compound, symmetry, system, functional, remark, result, experiment
MgS6Zn5, "C222, orthorhombic", -1% uniaxial strain along [001], DFT-r2SCAN, -, longest center-to-vertex distance in the Mg coordination polyhedron 2.419 Å; average lateral strain 0.390 %, -
tavorite-type FeHO5S, -, -, r²SCAN+U and HSE06, has imaginary modes, electronic contribution to the dielectric constant 3.30; real part of the refractive index 1.82; optical anisotropy Δn 0.095; normal-incidence reflectance below the band gap 0.084; electronic polarizability 8.84 Å³ per formula unit; highest polar LO phonon frequency 3701 cm-1, "FeHO5S (phase not stated): refractive index = 1.804 (at 589 nm, middle principal value)"
CsMo3O9, "C2/m, monoclinic", -, r²SCAN+U shifted to the HSE06 gap, -, calculated onset energy in excess of the band gap Eg 0.02 eV; absorption threshold for vertical transitions at α = 10 μm⁻¹ 1.19 eV; ideal solar cell efficiency for a 0.5 μm thick absorber with direct absorption only 32.3 %, -
IrRh4Y5, "P4/mmm, tetragonal", "(100) slab, terminated by 5 Y, with Rh4Ir beneath and, on the other side, Rh4Ir-terminated, with 5 Y beneath", DFT-r2SCAN, -, mean surface energy γ 2.06 J m-2; azimuthally averaged mean surface stress (tensile > 0) -0.4 N/m, -
YbZn13, "Fm-3c, cubic", -, DFT-r2SCAN, -, bulk modulus K 90 GPa, -
C3Eu4I3LiN6, "P63/mmc, hexagonal", -, DFT-r2SCAN, -, energy above the hull (EAH) 0.0 meV atom⁻¹; cohesive energy per atom 5.04 eV/atom; density ρ 5.52 g/cm³; formation energy with SOC -1.171 eV/atom, -
In7Sr2Zn, "P-4m2, tetragonal", -, DFT-r2SCAN, -, N(EF) 0.26 per eV per atom, -
Sr3ScCrO6, R-3c, -, r²SCAN+U, -, VB1–VB2 splitting in the spin channel of the VBM 0.00 eV, -